Calculated properties

At the PBEsol+DMFT at 600 K with a fixed double counting level, V3MoO6 (R3, No. 146) (double counting: fixed, bands: pbesol, kelvin: 600) shows a magnetic ions' share of the states at the poorer edge of the gap by DMFT, taken as 0 if there is no gap or a wide band sets it of 0.00 %.